crystal, space group, method, remark, computed spin-resolved band gap (one channel) [eV]
ThMn2Na3Se6, C2/m, DFT-HSE06, -, 2.87
quadruple perovskite TmCu3Mn4O12, Im-3, DFT-HSE06, 4f levels left out, 3.35
Eu3SbN, Pm-3m, DFT-HSE06, -, 1.21
Pt2Ca2O7, Fd-3m, DFT-HSE06, -, 3.30
CrAg2Br6, P-1, DFT-HSE06, -, 3.82
MnCuS2, P-4m2, DFT-HSE06, -, 3.28
MnK2Se3, C2/c, DFT-HSE06, -, 2.48
tetragonal trirutile Ta2CrO6, -, DFT-HSE06, -, 4.84
Np3K5O12, P-62m, DFT-HSE06, -, 3.60
CrTi2Se4, C2/m, DFT-HSE06, -, 1.56
PbAg6F12, R-3, DFT-HSE06, -, 2.15